Fe2Co2Pd4As3P (Fmm2) by GGA-PBEsol -> unit-cell volume 633.1 Å³, number of formula units Z 4, volume per atom 13.19 Å³
YPb (I4_1/amd, No. 141) by r2SCAN meta-GGA -> volume of the conventional unit cell 226.4 Å³, number of formula units Z 4
CaAl2 (P6_3/mmc, No. 194) by r2SCAN meta-GGA -> volume of the unit cell (6 atoms) 135.7 Å³
wurtz-stannite AgCd2GaSe4 by SG4 -> unit cell volume (Z = 2) 420.4 Å³
YZr3 (Pm-3m, No. 221) by revPBE -> volume of the conventional unit cell 101.9 Å³, number of formula units Z 1
ordered PbS0.5Se0.5 (Fd-3m, No. 227) by PET-MAD-S 1.6 (machine-learned potential) -> cell volume (64 atoms) 1800 Å³
MgSnAl4O8 (F-43m, No. 216) by GGA-PBE -> unit cell volume 604.9 Å³, number of atoms in the cell 56
MnFeB8 (P2/m, No. 10) by GGA-PBE -> conventional cell volume 72.16 Å³, number of atoms in the cell 10
InB7P6As2 (P3m1) by MACE-MPA-0 (machine-learned potential) -> unit-cell volume 222.4 Å³, number of atoms in the cell 16
La2Zn2Sn (Immm, No. 71) by r2SCAN+rVV10+SOC -> unit cell volume 251.6 Å³, number of atoms in the cell 10
Ba4ZnO (Cmcm) by r2SCAN meta-GGA -> cell volume (Z = 4) 1077 Å³
Ba3LaO4 (R-3m, No. 166) by r2SCAN+rVV10 -> conventional cell volume (hexagonal axes) 473.0 Å³, number of formula units Z 3